{"formula": "orthorhombic RbHgPuSe3", "sg": "Cmcm", "xc": "r2SCAN+rVV10", "cell volume V [Å³]": 721.4, "number of atoms in the cell": 24}
{"formula": "monoclinic Co2GeSi", "sg": "P2_1", "xc": "PBE", "volume of the unit cell [Å³]": 93.22, "number of formula units Z": 2, "volume per atom [Å³]": 11.65}
{"formula": "Na2MgGeTe4", "sg": "C2", "xc": "r2SCAN+rVV10", "volume of the unit cell (Z = 2) [Å³]": 502.4}
{"formula": "α-K2Hg3Sn2S8", "xc": "r2SCAN", "unit cell volume (Z = 4) [Å³]": 1705}
{"formula": "monoclinic Zr2Ti2VMn5Ni2", "sg": "Cm", "xc": "r2SCAN", "volume of the conventional unit cell (Z = 2) [Å³]": 362.2}
{"formula": "Sr2TaSnO6", "sg": "P4/mmm", "xc": "MACE-MPA-0 (machine-learned potential)", "cell volume V [Å³]": 138.8, "number of atoms in the cell": 10, "volume per atom [Å³]": 13.88}
{"formula": "Sc2Ru3Si", "sg": "R-3m", "xc": "r2SCAN", "cell volume (hexagonal axes, Z = 3) [Å³]": 283.9}
{"formula": "tetragonal MgSbAlTe4", "sg": "I-4", "xc": "PBEsol", "cell volume [Å³]": 464.1, "number of atoms in the cell": 14}